Computed values

Formula, Space group, Functional, Result
TiCd, P4/nmm, PBEsol, unit cell volume (Z = 2) 72.96 Å³; volume per atom 18.24 Å³
tetragonal sodium plutonium fluoride NaPuF4, P4/mmm, r2SCAN+U, unit cell volume (Z = 1) 86.58 Å³
triclinic HgMgAg2As2S6, P1, r²SCAN, unit cell volume 266.8 Å³; number of formula units Z 1
tetragonal barium copper fluoride Ba2CuF6, I4/mmm, r²SCAN, unit cell volume 267.6 Å³; number of formula units Z 2